Computed values

Na3Ag3Sb2 (R-3m, no. 166), +2% axial strain along [0001] at fixed cross-section by DFT (r2SCAN) → frequency of the lowest Γ-point optical mode (negative values denote imaginary frequencies) 41.94 cm-1